DFT results

VNbO5 (vanadium niobium oxide) in P4/nmm, #129 was studied in HSE06+D3(BJ), where its calculated band-gap energy equals 2.79 eV.
TiSi3C4 in Amm2, #38 ((001) in-plane biaxial strain of +1%) was studied in r²SCAN, where its d_max from C to its first coordination shell equals 2.022 Å and its strain perpendicular to the (001) plane equals -0.865 %.